DFT results

formula	symmetry	case	method	remark	result
wurtzite ZnO	P63mc	vacancy of Zn next to a vacancy of Zn	r2SCAN	the host may rearrange around v_Zn–v_Zn(0); the host may rearrange around v_Zn–v_Zn(-1)	trap level E_t − E_v (-/0) 0.23 eV
Bi2TeO6	Cmce	Bi monovacancy (V_Bi)	HSE06	By its imaginary polar vibration the perfect crystal would distort at 0 K, and these numbers are for the undistorted form	trap level E_t − E_v (+/2+) 1.11 eV; trap depth E_c − E_t (+/2+) 1.80 eV; trap level E_t − E_v (3-/+) 1.31 eV; trap depth E_c − E_t (3-/+) 1.61 eV
2H-aluminum nitride	-	Sc–Sc complex (Sc_Al–Sc_Al)	HSE06	-	trap level E_t − E_v (-/0) 5.23 eV; trap depth E_c − E_t (-/0) 0.37 eV
Ga2GeTe	I-42d	Te vacancy	r2SCAN+rVV10 with HSE06 band edges	-	trap level E_t − E_v (0/2+) 0.16 eV; trap depth E_c − E_t (0/2+) 0.97 eV
tetragonal rutile tin dioxide	-	H–vacancy complex (H_i–V_Sn)	PBE0	the host may rearrange around v_Sn–H_i(0); v_Sn–H_i can rearrange into a lower defect	trap level E_t − E_v (2-/0) 2.28 eV
amorphous InGaZnO4	-	In on Ga's site, mean over sites	r2SCAN	the same calculation in HSE06 failed its lab check; a learned potential made the glass	trap level E_t − E_v (0/+) -0.16 eV
Sr2VN3	C2/c	H in an interstitial position (H_i)	HSE06	further charges may be stable	trap level E_t − E_v (-/+) 2.11 eV; trap depth E_c − E_t (-/+) 0.43 eV
SrBi2O4	C2/m	Pb substituting for Bi (Pb_Bi), 4i site at (0.42, 0, 0.73)	r2SCAN+rVV10 with HSE06 band edges	-	trap level E_t − E_v (0/+) 1.19 eV; trap depth E_c − E_t (0/+) 2.54 eV; trap level E_t − E_v (-/0) 1.21 eV; trap depth E_c − E_t (-/0) 2.52 eV
a-Al40O60	-	Li in an interstitial position (Li_i), avg. over sites	HSE06	this method failed its lab check; a learned potential made the glass; the carrier often lies away from the defect	trap level E_t − E_v (0/+) 5.32 eV; trap depth E_c − E_t (0/+) 0.14 eV
monoclinic gallium oxide	-	Zn–Sn complex (Zn_Ga–Sn_Ga)	PBE0	-	trap level E_t − E_v (+/2+) 0.71 eV; trap level E_t − E_v (0/+) 0.93 eV
carbon	Fd-3m	C–Sn complex (C_i–Sn_C)	r2SCAN	Sn_C–C_i(0) may not be converged; Sn_C–C_i(-1) may not be converged	trap level E_t − E_v (-/0) 2.60 eV
SrAs2O6	P-31m	O vacancy	HSE06	-	trap level E_t − E_v (2-/-) 4.77 eV; trap depth E_c − E_t (2-/-) 0.83 eV
PbUO2(SeO3)2	Pmc21	Nb on U's site	HSE06	-	trap level E_t − E_v (+/2+) 0.73 eV; trap depth E_c − E_t (+/2+) 2.82 eV; trap level E_t − E_v (-/+) 1.17 eV; trap depth E_c − E_t (-/+) 2.38 eV
rutile TiO2	P42/mnm	Au on Ti's site	DD-RSH-CAM	further charges may be stable	trap level E_t − E_v (-/+) 1.79 eV; trap depth E_c − E_t (-/+) 2.28 eV; trap level E_t − E_v (2-/-) 2.39 eV; trap depth E_c − E_t (2-/-) 1.68 eV; trap level E_t − E_v (3-/2-) 2.84 eV; trap depth E_c − E_t (3-/2-) 1.23 eV
Mg5SeS4	I4/mmm	S antisite on the Se site (S_Se)	DD-RSH-CAM	further charges may be stable	trap level E_t − E_v (0/2+) 0.31 eV; trap depth E_c − E_t (0/2+) 3.80 eV
AgAlTeSe	I212121	F substituting for Se (F_Se)	r2SCAN+rVV10 with HSE06 band edges	-	trap level E_t − E_v (-/+) 1.30 eV; trap depth E_c − E_t (-/+) 0.77 eV